First-principles data

1. cubic HfCu2Ag [Fm-3m]: r2SCAN meta-GGA total DOS at the Fermi energy calculated with SOC 0.54 per eV per atom
2. orthorhombic FePd5Pt2 [Pbam]: r2SCAN meta-GGA total DOS at the Fermi energy calculated with SOC 0.88 per eV per atom
3. cubic HfPdCuIn [F-43m]: r2SCAN meta-GGA total DOS at the Fermi energy calculated with SOC 0.36 per eV per atom
4. tetragonal MgVPt14 [P4/mmm]: r2SCAN meta-GGA total DOS at the Fermi energy calculated with SOC 1.10 per eV per atom, cohesive energy with SOC 5.19 eV atom⁻¹
5. trigonal Bi2Sn5S8 [P-3m1]: r2SCAN+rVV10 total DOS at the Fermi energy calculated with SOC 0.06 per eV per atom
6. hexagonal ScPtP [P-62m]: r2SCAN meta-GGA total DOS at the Fermi energy calculated with SOC 0.16 per eV per atom, cohesive energy with SOC 5.50 eV atom⁻¹
7. orthorhombic Y2RhIrGe2 [Pmc21]: r2SCAN meta-GGA total DOS at the Fermi energy calculated with SOC 0.35 per eV per atom
8. monoclinic Pd2CuAu6 [C2/m]: r2SCAN meta-GGA total DOS at the Fermi energy calculated with SOC 0.29 per eV per atom
9. monoclinic Pd8AuSb2 [Cm]: r2SCAN meta-GGA total DOS at the Fermi energy calculated with SOC 0.45 per eV per atom
10. orthorhombic SrPd5Sn2 [Immm]: r2SCAN meta-GGA total DOS at the Fermi energy calculated with SOC 0.48 per eV per atom
11. tetragonal GdURu2 [P4/mmm]: r2SCAN meta-GGA total DOS at the Fermi energy calculated with SOC 0.61 per eV per atom
12. Y6Ni2Bi [Immm]: r2SCAN meta-GGA total DOS at the Fermi energy calculated with SOC 0.84 per eV per atom
13. Y3AgSn3 [C2/m]: r2SCAN meta-GGA total DOS at the Fermi energy calculated with SOC 0.49 per eV per atom
14. LaIrBr [P-3m1]: r2SCAN+rVV10 total DOS at the Fermi energy calculated with SOC 0.25 per eV per atom
15. orthorhombic Ta6Cr5Fe [Immm]: r2SCAN meta-GGA total DOS at the Fermi energy calculated with SOC 0.61 per eV per atom, cohesive energy with SOC 5.55 eV atom⁻¹
16. monoclinic Ba2Ir2Sn2N [C2/m]: r2SCAN meta-GGA total DOS at the Fermi energy calculated with SOC 0.55 per eV per atom
17. PtAu2Zn8 [C2/m]: r2SCAN meta-GGA total DOS at the Fermi energy calculated with SOC 0.28 per eV per atom
18. VMnCoPt [Pmmm]: r2SCAN meta-GGA total DOS at the Fermi energy calculated with SOC 0.54 per eV per atom, cohesive energy with SOC 4.82 eV atom⁻¹
19. tetragonal Mg5In4Bi [P4/mmm]: r2SCAN meta-GGA total DOS at the Fermi energy calculated with SOC 0.41 per eV per atom
20. hexagonal SrIr3Cu2 [P6/mmm]: r2SCAN meta-GGA total DOS at the Fermi energy calculated with SOC 0.76 per eV per atom
21. rhombohedral Mg8Pt6Sb [R-3]: r2SCAN meta-GGA total DOS at the Fermi energy calculated with SOC 0.42 per eV per atom
22. orthorhombic Ag3SiTe4 [Pmn21]: r2SCAN+rVV10 total DOS at the Fermi energy calculated with SOC 0.43 per eV per atom
23. orthorhombic YbRhIn2 [Cmcm]: r2SCAN meta-GGA total DOS at the Fermi energy calculated with SOC 1.50 per eV per atom
24. monoclinic Sc5AsTe5 [C2/m]: r2SCAN+rVV10 total DOS at the Fermi energy calculated with SOC 0.43 per eV per atom
25. orthorhombic SrCaPt [Pnma]: r2SCAN meta-GGA total DOS at the Fermi energy calculated with SOC 0.28 per eV per atom
26. orthorhombic Na2RaSn [Pmmn]: r2SCAN meta-GGA total DOS at the Fermi energy calculated with SOC 0.03 per eV per atom
27. Pd3CuAu2 [Cmmm]: r2SCAN meta-GGA total DOS at the Fermi energy calculated with SOC 0.51 per eV per atom
28. orthorhombic Co2RhPt3 [Cmmm]: r2SCAN meta-GGA total DOS at the Fermi energy calculated with SOC 0.70 per eV per atom, cohesive energy with SOC 5.09 eV atom⁻¹
29. orthorhombic Ca2LaAu [Pnma]: r2SCAN meta-GGA total DOS at the Fermi energy calculated with SOC 0.88 per eV per atom
30. orthorhombic NaPbBi [Cmc21]: r2SCAN+rVV10 total DOS at the Fermi energy calculated with SOC 0.23 per eV per atom
31. trigonal Ba3Pd2PaO9 [P-3m1]: r2SCAN meta-GGA total DOS at the Fermi energy calculated with SOC 0.15 per eV per atom
32. rhombohedral Mg4Pt2Ag [R-3m]: r2SCAN meta-GGA total DOS at the Fermi energy calculated with SOC 0.32 per eV per atom